Computed values

Calculations on In<sub>2</sub>S<sub>3</sub> [Cm, no. 8] with r²SCAN+SOC yield a unit cell volume of 267.6 Å³ and a number of atoms in the cell of 10. Calculations on Ca<sub>2</sub>Pd<sub>3</sub>Zn [R-3m, no. 166] with DFT-HSE06 yield a volume of the unit cell (hexagonal axes) of 343.4 Å³ and a number of atoms in the cell of 18. Calculations on GeS<sub>2</sub> [I-42d, no. 122] with DFT-HSE06 yield a unit cell volume of 296.2 Å³ and a number of atoms in the cell of 12. With DFT-r2SCAN, we obtain for Sc<sub>3</sub>Ta<sub>5</sub>V<sub>16</sub> [P-43m, no. 215] a cell volume (Z = 1) of 377.3 Å³. Calculations on PtPdSb4 [Fd-3m] with PET-MAD-S 1.6 (machine-learned potential) yield a volume of the unit cell of 2321 Å³ and a number of atoms in the cell of 96. Calculations on Cr2VO4(AsO4) [Amm2] with DFT-r2SCAN yield a conventional cell volume (Z = 2) of 270.2 Å³. With PET-OMAD-S (machine-learned potential), we obtain for Y<sub>3</sub>Pd<sub>2</sub>Mg<sub>4</sub> [C2/m, no. 12] a unit cell volume of 419.7 Å³ and a number of formula units Z of 2. With LAK, we obtain for Ru<sub>2</sub>VGe [Fm-3m, no. 225] a volume of the unit cell (Z = 4) of 221.6 Å³ and a volume per atom of 13.85 Å³. With DFT-r2SCAN, we obtain for CuAu-ordered InGaP<sub>2</sub> a cell volume V of 91.49 Å³ and a number of formula units Z of 1. Calculations on VSiSe<sub>3</sub> [R-3, no. 148] with r²SCAN+rVV10 yield a unit cell volume (hexagonal axes, Z = 6) of 664.2 Å³. With DFT-PBEsol, we obtain for Cd<sub>3</sub>Mg<sub>5</sub>Se<sub>4</sub>Te<sub>4</sub> [R3m, no. 160] a unit cell volume (hexagonal axes) of 1448 Å³, a number of formula units Z of 3 and a volume per atom of 30.18 Å³. Calculations on Ta<sub>2</sub>TiSiC<sub>4</sub> [P3m1, no. 156] with PET-OMAD-S (machine-learned potential) yield a unit cell volume of 102.6 Å³ and a number of formula units Z of 1.